Q: What does r2SCANh give for Cd4HgSTe4 (R3m) (biaxially strained by +0.8% in the (0001) plane)?
A: The calculated smallest direct gap is 0.791 eV.

Task: estimate the CAM-B3LYP result for AgCNS (C2/c) (+6.75% shear strain between [100] and [010]).
Answer: calculated smallest direct gap 6.824 eV

Task: estimate the HSE06 result for Cd4HgSe2Te3 (R3m).
Answer: calculated smallest direct gap 0.736 eV

Task: estimate the HSE06+D3 result for InNaP2Se3S3 (P1).
Answer: calculated smallest direct gap 2.828 eV

Q: What does WC give for Al2InP3 (P3m1) (at 1 GPa)?
A: The calculated smallest direct gap is 1.895 eV.

Task: estimate the HSE06 result for BiZnCsBr6 (P312).
Answer: calculated smallest direct gap 4.411 eV

Q: What does LDA give for ZnCd3Se4 (Amm2)?
A: The calculated smallest direct gap is 0.481 eV.

Task: estimate the HSE06 result for the (110) surface plane of AuScCaTe3 (P2_1/m) (thickness t = 10.9 Å).
Answer: calculated smallest direct gap 1.542 eV

Q: What does r2SCAN+rVV10 give for orthorhombic bismuth metasilicate (Cmc2_1)?
A: The calculated smallest direct gap is 3.218 eV.

Q: What does GW (G0W0 from r2SCAN) give for CoRh3As4S4 (R3)?
A: The calculated smallest direct gap is 2.130 eV.

Q: What does r2SCAN give for a (11-20) film of KZnP (about 10 Å thick (on the ordered crystal's own axes), with Rb for the outermost K)?
A: The calculated smallest direct gap is 1.371 eV.

Q: What does r2SCAN+D3(BJ)-ATM give for K2BaMo2O8 (R-3m) (+2% uniaxial strain along [1-100], other dimensions held)?
A: The calculated smallest direct gap is 5.023 eV.

Task: estimate the HSE06 result for tetragonal tungsten(VI) oxide (P4/ncc) (+3% [110] uniaxial strain).
Answer: calculated smallest direct gap 1.704 eV, E_strain 13.80 meV atom⁻¹ and uniaxial tensile stress (negative in compression) 12.51 GPa
Experiment gives unstrained WO3 (P21/c) a smallest direct gap of 3.5 eV (direct optical gap, photoelectrochemical).

Q: What does rev-vdW-DF2 give for Hg2Zn4Se2TeS3 (C2)?
A: The calculated smallest direct gap is 0.441 eV.

Q: What does HSE06 give for WMoN4 (P-6m2) ((11-20) plane strained biaxially by +3%, remaining dimensions unchanged)?
A: The calculated smallest direct gap is 1.351 eV, the harmonic mean of the directional hole effective masses is 0.385 m_0, the E_strain is 51.20 meV atom⁻¹ and the ⟨σ_∥⟩ (tension positive) is 27.72 GPa.

Q: What does r2SCANh give for CaGe3S4 (Pm) (+2.4% biaxial strain in the (010) plane, other dimensions held)?
A: The calculated smallest direct gap is 1.252 eV.

Q: What does PBEsol give for Zn2PbMgTe4 (Amm2) (with the lattice vectors of MgCdZn2Te4) (remark: doubtful: the gap is so narrow that the bands may be crossed or inverted)?
A: The calculated smallest direct gap is 1.208 eV.

Q: What does LDA give for AlScN2 (I4_1/amd)?
A: The calculated smallest direct gap is 0.920 eV.

Q: What does HSE06 give for SnHfO4 (Cmmm) ((100) plane strained biaxially by -2.25%, remaining dimensions unchanged)?
A: The calculated smallest direct gap is 4.450 eV.

Q: What does HSE12 give for BiCd2Ag3O6 (C2/m) (biaxially strained by -1% in the (010) plane) (remark: doubtful)?
A: The calculated smallest direct gap is 1.360 eV.

Q: What does PBE0 give for Al4SbAsBi2 (I-4)?
A: The calculated smallest direct gap is 1.746 eV.

Q: What does HSE06 give for SnCd2S3 (P-3m1)?
A: The calculated smallest direct gap is 1.510 eV.

Task: estimate the HISS result for TiZr2S6 (C2/m).
Answer: calculated smallest direct gap 1.876 eV

Q: What does sX-LDA give for the (100) surface plane of Cd2MgO3 (Cmc2_1) (thickness t = 15.8 Å)?
A: The calculated smallest direct gap is 2.134 eV.

Task: estimate the r2SCAN0 result for W4S5Se3 (Pm) (remark: doubtful).
Answer: calculated smallest direct gap 0.976 eV

Q: What does HSE06 give for GaAl2As2Bi (I-4m2) (with the lattice vectors of GaAl2As2Sb)?
A: The calculated smallest direct gap is 1.189 eV.

Task: estimate the PBEsol result for MgNaP (P4/nmm).
Answer: calculated smallest direct gap 1.616 eV

Q: What does HSE06+D3(BJ) give for HfSSe (P3m1)?
A: The calculated smallest direct gap is 1.577 eV.

Task: estimate the HSE06 result for a 2D sheet of AlB2N3 (P6_3/mcm) (thickness 1 layer).
Answer: calculated smallest direct gap 4.887 eV

Q: What does DD-r2SCANH give for orthorhombic SnWO4 (biaxially strained by +1% in the (001) plane)?
A: The calculated smallest direct gap is 2.827 eV.
When unstrained SnWO4 (β, P213) is measured, the optical gap is 2.91 eV (powder, microcubes).

Q: What does DD-RSH-CAM give for B2S2O9 (C2) (at 3 GPa)?
A: The calculated smallest direct gap is 12.73 eV.

Q: What does HISS give for iodine trichloride (P-1)?
A: The calculated smallest direct gap is 3.519 eV.